Computed values

When electrons in Rb3Au7 (Cmmm) is calculated with r2SCAN + spin-orbit coupling (remark: The undoped crystal's own electrons and holes change the coefficient by 10 μV/K or more up to 10²¹ per cm³ at 300 K, up to 10²¹ at 600 K and up to 10²¹ at 900 K, and the second set's often at heavier doping and lower temperature too. Those values hang on the overlap, and on giving electrons and holes the same relaxation time. r2SCAN can close a real gap. HSE06 gives these bands no gap), the highest power factor over relaxation time (300 K) is 0.078 ×10¹⁰ W/(m K² s), the highest power factor over relaxation time (600 K) is 0.15 ×10¹⁰ W/(m K² s) and the highest power factor over relaxation time (900 K) is 0.065 ×10¹⁰ W/(m K² s). When DyOF (R-3m) is calculated with HSE06 (remark: 4f levels left out), the calculated least direct gap is 6.66 eV. When LaAlS2 (Pmn21, orthorhombic) is calculated with PBEsol+D3, the hole mass (harmonic mean over directions) is 0.667 m_e. When hexagonal ZrP (P63/mmc) is calculated with r²SCAN, the plasma energy is 3.2 eV, the root mean square Fermi speed is 0.48 ×10⁶ m/s, the states of both spins at Fermi level is 0.32 per eV per atom, the electron phonon coupling lambda is 0.25, the transport electron phonon coupling is 0.29 and the phonon energy below which half of the transport coupling lies is 20 meV. We ran r2SCAN+rVV10 on TlMgMnTe3 (P21/m, monoclinic) and found that its net moment is 0.00 μB/atom. When La6InGa5 (Immm, orthorhombic) is calculated with r²SCAN, the plasma frequency is 3.19 eV, the rms Fermi velocity is 5.03 ×10⁵ m/s, the resistivity times mean free path is 28.7 ×10⁻¹⁶ Ω m², the lowest plasma frequency is 3.11 eV, the highest plasma frequency is 3.28 eV and the resistivity times mean free path along best axis is 28.6 ×10⁻¹⁶ Ω m². When ordered Sc0.125Al0.875N (Cm, monoclinic) is calculated with r²SCAN, the shear modulus is 109 GPa and the Young's modulus is 276 GPa. We ran r²SCAN on CsRb2Cu2Cl6 (C2/m, monoclinic) and found that its mean spins with what they induce (Cu) is 0.50 μB.